DFT results

Rb3Bi3USe8 (R-3m) by r2SCAN+rVV10 -> energy above hull 4 meV/atom, cohesive energy 3.55 eV/atom, density 5.81 g/cm³, formation energy with spin-orbit coupling -0.976 eV/atom
thallium(I) tetrachlorogallate (TlGaCl₄) (Pnma, No. 62) by r2SCAN+rVV10 -> energy above hull 0.0 meV/atom, cohesive energy 3.18 eV/atom, density 4.05 g/cm³, formation energy with spin-orbit coupling -1.373 eV/atom